FrRb3H4 [I4/mmm] by hybrid DFT (HSE06) → calculated direct gap Eg^dir 3.24 eV, calculated band gap in the presence of spin-orbit coupling 3.16 eV, calculated direct band gap with SOC 3.16 eV
r-boron nitride, at 300 K by r2SCAN+rVV10 → lattice thermal conductivity (κl) along [100] 320 W/m-K, lattice thermal conductivity along [010] 320 W/m-K, lattice thermal conductivity along [001] 9.3 W/m-K; vs lab value: BN (hexagonal (α-BN), P63/mmc): thermal conductivity 2.9 W/(m K) (along c); BN (hexagonal, P63/mmc): thermal conductivity 390 W/(m K) (in the basal plane, 298 K, bulk)
NaLaOsH6 [F-43m, #216], Ca replacing Na, 1 in 8 by MS-PBEl (remark: doubtful: it includes the strain energy of another functional's geometry) → energy of substitution 0.04 eV
Pd8Pt2In [C2/m, #12] by DFT (r2SCAN) → volume-normalised absorption cross-section of a small spherical particle in water over 400–700 nm 16 μm²/μm³, volume-normalised absorption cross-section of a small spherical particle in water over 700–1350 nm 2.9 μm²/μm³
BaMnBiF [P4/nmm], gap: HSE06, wavelength: 193, thickness: 500 by r2SCAN with independent particles and HSE06's gap → polarization-dependent absorption edge shift 0.79 eV, linear absorption coefficient at a wavelength of 193 nm 116.91 per μm, photovoltaic efficiency limit for an absorber thickness of 500 nm 31.3 %, ion-clamped dielectric constant within the independent-particle approximation (IPA) 8.12
SrMn2AsP [I4mm, #107] by DFT (r2SCAN) → root-mean-square displacement of strontium along the c axis at 298 K 0.120 Å, u_rms,⊥c(Sr, 298 K) 0.115 Å, root-mean-square displacement of manganese along the c axis at 298 K 0.105 Å, u_rms,⊥c(Mn, 298 K) 0.089 Å, root-mean-square displacement of arsenic along the c axis at 298 K 0.093 Å, u_rms,⊥c(As, 298 K) 0.094 Å
Ba4SrAl5Ge [P-6m2, #187] by DFT (r2SCAN) → Ge quadrupolar coupling magnitude 8.29 MHz, highest nuclear quadrupole resonance frequency of germanium 1.38 MHz
Y3RuSn3 [C2/m, #12] by DFT (r2SCAN) → net spin moment 0.05 μ_B/atom
CsRbHfCl4Br2 [I-4m2, #119] by r2SCAN0 (remark: doubtful: the cell and its end members may not have kept one structure) → energy relative to the composition-weighted average of Rb2HfCl4Br2 and Cs2HfCl4Br2 in their I4/mmm forms 2.106 meV/atom
Lu3AlO6 [Cmc21, #36] by DFT (r2SCAN) → C11 303 GPa, C12 86.8 GPa, C13 101 GPa, C22 278 GPa, C23 102 GPa, C33 343 GPa
Sc6Ag5Au [Cmmm, #65] by DFT (r2SCAN) → average Bader charge of Sc 1.57 e, average Bader charge of Ag -1.48 e, average Bader charge of Au -2.03 e
SrMg5P4 [P-3m1, #164] by TPSS → directional harmonic mean hole mass ⟨1/mh*⟩⁻¹ 0.336 m_0